compound & symmetry & system & functional & remark & result \\
\hline
samarium vanadate (SmVO4) & #88 & - & r²SCAN shifted to the HSE06 gap & - & refractive index at 589 nm (across c) 2.24; refractive index at 589 nm (along c) 2.13 \\
hexagonal GaMnPt & #194 & (10-11)-oriented surface, half a layer of Mn termination above Ga & r2SCAN & - & work function 4.34 eV \\
F6RaRb & #200 & +1% strain applied along the [001] axis & r2SCAN & - & volume 17.6 Å³ per atom \\
Ag5AsF2O4 & #38 & - & HSE06 + SOC & - & undoped Seebeck coefficient (a, 600 K) -437 μV/K; undoped Seebeck coefficient (a, 900 K) -294 μV/K; undoped Seebeck coefficient (b, 600 K) -921 μV/K; undoped Seebeck coefficient (b, 900 K) -620 μV/K; undoped Seebeck coefficient (c, 600 K) -706 μV/K; undoped Seebeck coefficient (c, 900 K) -485 μV/K \\
TiNi5Si & P4/mmm & neutral Ni-on-Ti antisite, 28-atom cell & PBEsol & - & density of states within about 0.4 eV of the Fermi level 0.548 states/eV per atom; spin polarisation near the Fermi level -9.47 %; net spin moment of the cell 0.862 μB; largest spin moment on one atom 0.419 μB \\
Br7Mg2Rb2Tl & #139 & - & r²SCAN+rVV10 & - & nearest neighbours (Mg–Br) 2.62 Å; nearest neighbours (Rb–Br) 3.38 Å; nearest neighbours (Tl–Br) 3.66 Å \\
AsBa4BrClRh & #10 & +2% strain applied along the [010] axis & r2SCAN & - & lowest optical phonon at the zone centre (negative if imaginary) 23.99 cm⁻¹ \\
Ba2InReO6 & Fm-3m & - & r2SCAN & - & bulk over shear modulus 2.63; longitudinal sound speed 5.51 km/s; transverse sound speed 2.77 km/s; mean sound speed 3.11 km/s; Debye temperature 384 K; minimum lattice thermal conductivity 1.1 W/(m K) \\
Ga3Ge2NbO14Sr3 & #150 & for T = 600 K & r2SCAN & - & lattice thermal conductivity within one 100 nm grain (a) 1.1 W/(m K); lattice thermal conductivity within one 100 nm grain (b) 1.1 W/(m K); lattice thermal conductivity within one 100 nm grain (c) 1.4 W/(m K) \\
Sr3Au4Si2 & C2/m & - & r2SCAN & - & interband ε2 (3 eV) 4.0; interband ε2 (5 eV) 5.8 \\
MgMnO6Ti2 & #146 & - & r²SCAN+U & - & electron mass (in the ab plane) 5.8 m_e; electron mass (along c) 18 m_e \\
CLaNb2Si2 & #123 & - & r2SCAN & - & density of states within about 0.2 eV of the Fermi level 0.529 states/eV per atom \\
AuPb3Rh4 & #123 & - & BEEF-vdW & - & volume 18.7 Å³ per atom \\
Rb2KTl3F6 & C2/m & - & r2SCAN & - & electrons per atom (filled shells, Tl 6p) 0.5; band centre from the valence band top (filled shells, Tl 6p) -2.60 eV; electrons per atom (filled shells, F 2p) 5.7; band centre from the valence band top (filled shells, F 2p) -2.00 eV \\
AuZn2 & #63 & - & r2SCAN & - & electrons per atom (filled shells, Au 5d) 9.8; band centre from the Fermi level (filled shells, Au 5d) -5.27 eV; electrons per atom (filled shells, Zn 3d) 10; band centre from the Fermi level (filled shells, Zn 3d) -7.87 eV \\
Cl3H6O6Rb3Te & #167 & - & r2SCAN & - & highest mode slope -6.9 cm-1/GPa; highest mode Gruneisen parameter -0.03; least Gruneisen parameter of modes from 50 cm-1 -1.4; bulk modulus 17 GPa \\
Na2MnFeO4 & P2/m & - & r²SCAN+U & - & nearest neighbours (Mn–O) 1.92 Å; nearest neighbours (Fe–O) 1.98 Å; nearest neighbours (Na–O) 2.32 Å \\
KPbSb & #62 & temperature: 300 & Boltzmann equation in PET-MAD, on a structure that the potential relaxed and DFT didn't & - & mean width of the phonons, as a share of their frequency, at 300 K by the Boltzmann equation in a learned potential 9.58 % \\
Mg8Pt6Sc & #148 & - & r2SCAN & - & states at the Fermi level 0.35 per eV per atom \\
La3Pd4Zn7 & #12 & - & r2SCAN & - & bulk modulus 89 GPa \\
Sr3WO6 & P21/c & (010) surface, ending in O over O and SrO & r2SCAN & - & filled surface states above valence top 0.99 eV; tensile surface stress averaged over directions 0.4 N/m \\
Ba3Bi4Pd2 & #12 & - & r²SCAN+rVV10 & - & interband ε2 (0.5 eV) 25; interband ε2 (0.75 eV) 18; interband ε2 (1 eV) 20; interband ε2 (1.25 eV) 25; interband ε2 (1.5 eV) 21; interband ε2 (2 eV) 12 \\
Li2NpPbSe4 & #10 & - & r²SCAN shifted to the HSE06 gap & - & refractive index at long wavelengths 2.78; electronic permittivity 7.75; refractive index at 589 nm 3.08; birefringence at long wavelengths 0.245; birefringence at 589 nm 0.292; onset of direct absorption at 1 per μm 1.33 eV \\
Au4Ti & #87 & biaxially strained by +2% in the (001) plane, cell otherwise fixed & r2SCAN & - & energy relative to the unstrained cell 13.12 meV/atom; mean in-plane stress, positive in tension 5.855 GPa \\
CuNa2O10Si4 & #2 & - & HSE06 & - & sizes of the largest moments within atomic spheres (Cu) 0.78 μB \\
a-Ta2O5–Nb2O5 (59 mol% Ta2O5, 41 mol% Nb2O5) & - & - & r²SCAN+rVV10 & a learned potential made the glass; this method failed its lab check; its conductivities tend to be low & Allen-Feldman thermal conductivity at 300 K 0.682 W/(m K); thermal diffusivity at 300 K 0.325 mm²/s \\
AmFr2I6Na & #225 & - & r²SCAN+rVV10 & - & effective density of valence states at 300 K 1.6e+20 per cm³; distance to the next valence band of its spin 0.00 eV; distance to the valence top of the other spin 0.41 eV \\
Ba3Sr3Sb2N2 & P63/mmc & holes & HSE06 + SOC & - & Seebeck coefficient at 600 K (doping 1e+18 per cm³) 474 μV/K; Seebeck coefficient at 600 K (doping 1e+19 per cm³) 284 μV/K; Seebeck coefficient at 600 K (doping 1e+20 per cm³) 133 μV/K \\
LaO4RhSr & #107 & - & r2SCAN & has imaginary modes & most imaginary phonon frequency -162 cm-1 \\
film of monoclinic CoGe(110) on trigonal InSiTe3(0001) & - & - & r²SCAN+rVV10 & this method failed a lab check: work of separation & work of separation 1.06 J/m² \\
Cu2Zn7Zr3 & #166 & - & r2SCAN & - & states at the Fermi level per eV per atom of its element (Zr 4d) 1.07; states at the Fermi level per eV per atom of its element (Cu 3d) 0.099; states at the Fermi level per eV per atom of its element (Zn 3d) 0.013 \\
C8H16CuN2O5 & #59 & - & r²SCAN+rVV10 & has imaginary modes; without LO-TO splitting & top optical phonon 3404 cm⁻¹ \\